DFT results

According to MACE-MPA-0 (machine-learned potential), Eu3Sn2Se2Te3 (C2/m) has a bulk modulus of 38 GPa.